DFT results

monoclinic Mg$_2$N$_3$Sb in C2/m, monoclinic (temperature: 600, bands: hse06, carriers: holes, doping: 19) was studied in AMSET without the carriers' screening of phonons (r²SCAN's bands fitted to HSE06's, with spin-orbit coupling), where its Seebeck coefficient calculated with AMSET at 600 K and a hole concentration of 10¹⁹ cm⁻³ equals 547 uV/K, its AMSET power factor S²σ at optimal hole doping at 600 K equals 21.4 μW/(cm K²), its peak thermoelectric power factor (PF) for holes along the most favorable axis calculated with AMSET at 600 K equals 22.8 μW/(cm K²), its AMSET peak σS² along the most favorable axis divided by σS² along the least favorable axis at equal p-type doping and 600 K equals 1.1 and its maximum p-type thermoelectric figure of merit at 600 K (assumed κ$_L$) equals 0.94.